Simulation summary

* CsAgCoCl4 (P21/m): r²SCAN+U+rVV10 mean atomic volume 27 Å3/atom
* cubic Ba4AgTi3O12 (Im-3m, No. 229): DFT-r2SCAN lightness in the CIE L*a*b* color space 37, a* coordinate in CIELAB color space 4, b* value -14, C* value in CIELAB color space 15
* monoclinic Ba2Pd2SeS3 (C2, No. 5): rSCAN (remark: doubtful: it includes the strain energy of another functional's geometry) formation energy per atom -1.4 eV per atom
* CdSn5O6, two-dimensional (2D) nanosheet, +0.8% biaxial strain in its plane: DFT (LDA) (remark: doubtful) valence band maximum below the vacuum level 5.1 eV
* tetragonal Tl2CuCdBr6 (I4/m, No. 87): r²SCAN+rVV10 theoretical lowest direct bandgap 0.74 eV, bandgap calculated with spin–orbit coupling (SOC) 0.62 eV
* orthorhombic Ba3AsBr2 (Immm, No. 71): r²SCAN+rVV10 V_zz at the As nucleus 3.21 ×10²¹ V/m², As-site field-gradient asymmetry parameter 0.99, magnitude of the As quadrupole coupling constant 24.2 MHz, max. NQR freq. (As) 13.9 MHz, V_zz at the Br nucleus 1.09 ×10²¹ V/m², Br-site field-gradient asymmetry parameter 0.30
* double perovskite Sr2AlNbO6, As-on-Nb substitution, 1 in 4: DFT-r2SCAN substitutional energy 6.1 eV
* monoclinic Ca3Cd4ZnO8 (C2/m, No. 12): r²SCAN shifted to the HSE06 gap refractive index at 589 nm in a direction 14° from the a axis 2.13, refractive index at 589 nm for light polarized along b 2.13, refractive index at 589 nm at 21° to the c axis 2.14
* triclinic ZrF4 (P-1, No. 2): DFT-r2SCAN elastic tensor component C45 -4.4 GPa, elastic tensor component C46 2.2 GPa, elastic tensor component C56 13.4 GPa
* Na2AgNbO4 (I-42m): r²SCAN+D3(BJ) conduction-band effective mass 0.64 m0
* CuIn3Se5 (P1): r²SCAN+rVV10 hole effective mass at 18° from the normal to the ab plane 0.46 m0, m* of holes at 5° from the a-axis 0.89 m0, hole effective mass m_h* at 18° from the b* axis 3.1 m0
* BaGaF5 (C2/c): DFT-r2SCAN energy above the convex hull 82 meV atom⁻¹, E_coh 4.77 eV per atom, calculated density 4.34 g cm⁻³
* Rb2LiCrI6 (C2/m): r²SCAN+U+rVV10 rms atomic displacement of rubidium per Cartesian direction at 298 K 0.227 Å, rms atomic displacement of lithium per Cartesian direction at 298 K 0.204 Å, rms atomic displacement of chromium per Cartesian direction at 298 K 0.138 Å, rms atomic displacement of iodine per Cartesian direction at 298 K 0.175 Å
* triclinic Ca2(SO3)(SO4) (P-1, No. 2): r²SCAN shifted to the HSE06 gap long-wavelength limit of the optical refractive index n_∞ 1.68, electronic dielectric constant 2.82, n at 589 nm 1.69, long-wavelength refractive-index anisotropy 0.077, birefringence Δn at 589 nm 0.081, reciprocal dispersive power 61
* orthorhombic MgPdPt2O6 (Cmmm, No. 65), interstitial O, in equilibrium with the phases into which the crystal would decompose: r²SCAN with HSE06 band edges defect formation energy at mid-gap 2.91 eV
* K3In4Br8 (C2/m): r²SCAN+rVV10 minimum indium–bromine bond distance d_min 2.93 Å, minimum potassium–bromine bond distance d_min 3.23 Å